First-principles data

formula	symmetry	theory	result
TaNi15Ge4	P4/mmm	DFT-r2SCAN	electric field gradient Vzz at Ta 5.02 ×10²¹ V/m²; EFG asymmetry parameter η at the Ta site 0.00; absolute value of the nuclear quadrupole coupling constant of tantalum 385 MHz; highest zero-field quadrupole resonance frequency of the Ta nuclei 82.5 MHz
Al3O3N	Pnma	DFT-r2SCAN	one-dimensional rms displacement of Al atoms at 0 K 0.041 Å; one-dimensional rms displacement of O atoms at 0 K 0.048 Å; one-dimensional rms displacement of N atoms at 0 K 0.046 Å
Y4NiAl	P21/m	DFT-r2SCAN	CIE 1976 lightness 77; redness (a*) -1; b* value 3; metric chroma C*ab 3
Cs2KUCl6	Fm-3m	DFT-HSE06	calculated minimum direct band gap 2.67 eV